crystal & symmetry & case & functional & remark & result \\
\hline
Mg$_{3}$TeO$_{6}$ & R$\bar{3}$ & - & r²SCAN & - & formation energy -2.3 eV/atom \\
CuTiBaAs$_{2}$ & I$\bar{4}$m2 & isolated Nb solute atom & r²SCAN & it replaces Ti & heat of solution at saturation 0.65 eV; change of volume 1.8 Å³ per solute atom; solute moment 0.6 μB \\
P-3m1 TiSe2(0001) on Imma Zn2SnO4(101) [spinel (111)] & - & - & r2SCAN+rVV10 with HSE06 band edges & this method failed a lab check: a barrier's change between two metals on one substrate & electron barrier 1.76 eV; hole barrier 1.05 eV \\
Nb$_{2}$Pd$_{3}$Ni$_{3}$Li$_{4}$O$_{16}$ & C2/m & double counting: following, bands: r2scan, kelvin: 600 & r2SCAN+DMFT at 600 K & - & magnetic ions' share of the states at the poorer edge of the gap by DMFT, taken as 0 if there is no gap or a wide band sets it 0.00 % \\
TlAuZrSe3 & P21/m & - & r2SCAN+rVV10 & - & formation energy -0.9 eV/atom \\
Rh$_{8}$ScCa$_{3}$ & R3m & - & r²SCAN & - & width of hyperbolic range 0.00 eV; mean interband ε2 from 800 to 2500 nm 53 \\
GaAlBa$_{4}$Te$_{8}$ & Pm & - & GGA-PBEsol & - & density of states within about 0.4 eV of the Fermi level 0.083 states/eV per atom; shear modulus (Hill average) 14.44 GPa; Young's modulus (Hill average) 37.04 GPa; highest zone-centre vibration of the computed cell 334.2 cm⁻¹; energy of mixing from Ba2AlTe4 and Ba2GaTe4 in the P21/m structure 0.020 meV/atom; Poisson's ratio (Hill average) 0.282 \\
PuCdRb$_{2}$O$_{6}$ & Fm$\bar{3}$m & - & HSE & - & calculated band gap 2.1 eV \\
Ge$_{2}$STe(010) surface & P2$_{1}$/m & t$_{film}$ = 10.0 Å & LDA & - & surface electron affinity 4.3 eV \\
BaAl4O7 & C2/c & - & r²SCAN & - & isochoric specific heat at 298 K 0.565 J/(g K) \\
P63cm YInO3(10-10) on Pn-3m Cu2O(110) & - & - & r2SCAN+rVV10 & - & work of separation 1.60 J/m²; shortest distance across 1.84 Å; interface dipole -0.540 eV \\
ZnAu$_{4}$PdMg$_{2}$ & P4/mmm & - & r²SCAN & - & interband ε2 (0.5 eV) 77; interband ε2 (0.75 eV) 42; interband ε2 (1 eV) 20; interband ε2 (1.25 eV) 14; interband ε2 (1.5 eV) 11; interband ε2 (2 eV) 11 \\
Mo$_{7}$V$_{4}$NbLi$_{2}$N$_{16}$ & Amm2 & double counting: following, bands: r2scan, kelvin: 600 & r2SCAN+DMFT at 600 K, paramagnetic & - & paramagnet's gap by DMFT 0.0 eV; largest instantaneous local moment along one axis by DMFT 1.74 μB \\
Pt$_{6}$ZrTb & P4/mmm & - & r²SCAN & - & volume 17 Å³/atom \\
ErLiP$_{4}$O$_{12}$ & C2/c & - & r²SCAN & - & electron Frohlich coupling 2.47; electron polaron binding 173 meV; electron polaron mass 0.86 m_e; hole Frohlich coupling 12.0; mean longitudinal polar phonon 68 meV \\
VLiO$_{3}$ & P2$_{1}$/c & - & r²SCAN & - & formation energy -2.5 eV/atom \\
SrTi2N3 & Immm & - & MACE-MPA-0 (machine-learned potential) & - & lowest optical phonon at the zone centre (negative if imaginary) 99.57 cm⁻¹ \\
InAgTeSe & I2$_{1}$2$_{1}$2$_{1}$ & - & r2SCAN+rVV10 & - & density 5.86 g/cm³; energy above competing phases 11 meV/atom; cohesive energy 3.16 eV/atom \\
Nb$_{2}$Te$_{3}$S & P3m1 & - & r2SCAN+rVV10 & - & calculated band gap with spin-orbit coupling 0.00 eV \\
Nb2WCN2 & P-6m2 & - & v2-sregTM & - & density of states within about 0.2 eV of the Fermi level 0.260 states/eV per atom \\
Cu$_{3}$Pt$_{2}$ & R$\bar{3}$m & - & EAM (force field) & - & volume 13 Å³/atom \\
PdIr & Pmmn & - & r²SCAN & - & mean Bader basin volume (Ir) 15.1 Å³; mean Bader basin volume (Pd) 13.9 Å³ \\
Hg$_{2}$K$_{2}$Br$_{5}$ & C2/m & - & r2SCAN+rVV10 & - & formation energy -1.1 eV/atom \\
Pd12AgSn3 & P4/mmm & - & r²SCAN & - & reflectance (450 nm) 60 %; reflectance (550 nm) 62 %; reflectance (633 nm) 64 %; reflectance (650 nm) 65 % \\
Cr$_{3}$InMn$_{2}$Se$_{8}$ & R$\bar{3}$m & - & GGA-PBEsol & - & largest atomic moment 3.90 μB; magnetisation 0.00 T; lead of parallel spins over the best other order -26 meV per magnetic atom \\
AlZnCu$_{4}$Zr$_{2}$ & P$\bar{3}$m1 & - & GGA-PBEsol & - & lowest optical phonon at the zone centre (negative if imaginary) 96.76 cm⁻¹; resistivity from phonons at 300 K (in the basal plane) 24.76 μΩ cm; resistivity from phonons at 300 K (along c) 59.29 μΩ cm; electron-phonon coupling constant λ 0.229; electrons' mean free path at 300 K 7.096 nm \\
Cr$_{3}$Mn$_{3}$Te$_{2}$O$_{16}$ & P1 & - & r2SCAN+U & - & mean Bader charge (Mn) 1.95 e; mean Bader charge (Cr) 1.89 e; mean Bader charge (Te) 3.39 e; mean Bader charge (O) -1.14 e \\
MoGdO$_{4}$Cl(110) surface & C2/m & Cl-terminated, with O beneath, from the bulk band edges & r²SCAN & - & surface ionization energy 8.6 eV \\
C$_{10}$H$_{6}$CoN$_{6}$NaO$_{8}$ & P$\bar{1}$ & - & r2SCAN+rVV10 & - & isochoric specific heat at 298 K 0.880 J/(g K) \\
PrAsO$_{4}$ & I4$_{1}$/a & - & r²SCAN & - & bulk over shear modulus 2.38; longitudinal sound speed 6.17 km/s; transverse sound speed 3.20 km/s; mean sound speed 3.58 km/s; Debye temperature 454 K; minimum lattice thermal conductivity 1.3 W/(m K) \\
Sr2PtNiO6 & R-3 & neutral Pt-on-Ni antisite, 40-atom cell, from the pure elements & HSE & doubtful: it includes the strain energy of another functional's geometry & formation energy 0.1 eV \\
ZnReF6 & R-3 & Cd substituting for Zn, 1 in 4 & r²SCAN & - & substitution energy 0.5 eV \\